| Compound | Space group | Case | Functional | Remark | Result |
|---|---|---|---|---|---|
| CuRuScSn | F-43m | - | DFT-r2SCAN | - | bulk modulus K 145 GPa |
| NaAgI6 | P-1 | - | LC-ωPBE | doubtful: it relaxed to a cell whose proportions differ from the given one's by over 8% | volume per atom 48.3 Å³/atom |
| LaMgTe2 | Amm2 | - | r²SCAN+rVV10 | - | N_5d(EF) of La in states/(eV·La atom) 0.23; N_4f(EF) of La in states/(eV·La atom) 0.041; N_5s(EF) of Te in states/(eV·Te atom) 0.001; N_5p(EF) of Te in states/(eV·Te atom) 0.041 |
| Al6CuRu2 | Immm | constrained to the Ag2CuAl6 lattice | r²SCAN+rVV10 | - | DOS within ~0.2 eV of EF 0.480 states/eV per atom |
| Br8Cd2RbSc | C2/m | - | DFT-r2SCAN | - | r2SCAN Eg w/o SOC 2.68 eV |
| BiSBr | P21/m | sheet, 1 layer | HSE06+D3 | - | surface ionization energy 7.08 eV |
| Rh(111) on Li2CO3(001) (zabuyelite structure) | - | - | r²SCAN+rVV10 with HSE06 band edges | - | n-type SBH 4.16 eV |
| C13H10FNO4S | Pc | - | r²SCAN+rVV10 shifted to the HSE06 gap | - | refractive index n for 589 nm light polarised at 21° to the c axis 1.68; refractive index nb at 589 nm 1.83; 589 nm refractive index along an indicatrix axis inclined at 20° to a 2.07 |